Calculated properties

Crystal, Symmetry, Method, Result
TiHfCO, P4/mmm, SevenNet-0 (machine-learned potential), volume of the unit cell (Z = 1) 44.77 Å³
SrZr2N2S2, Amm2, DFT-r2SCAN, volume of the unit cell 274.7 Å³; number of atoms in the cell 14
Cs2SbOF5, I4mm, DFT-r2SCAN, volume of the unit cell 392.7 Å³; number of formula units Z 2; volume per atom 21.82 Å³
bismuth thiophosphate, Ibca, optB88-vdW, volume of the unit cell 2332 Å³; number of atoms in the cell 96; volume per atom 24.29 Å³
Ba6SrCa5Mg4, C2/m, PET-MAD-S 1.6 (machine-learned potential), volume of the unit cell 1472 Å³; number of formula units Z 2
CdAl3, P-6m2, DFT (LDA), volume of the unit cell (Z = 1) 68.39 Å³
BeSiBN3, C222, DFT-r2SCAN, volume of the unit cell 178.3 Å³; number of formula units Z 4; volume per atom 7.430 Å³
Nb5Ag2, I4/mmm, PET-OMat-S (machine-learned potential), volume of the unit cell (Z = 2) 254.8 Å³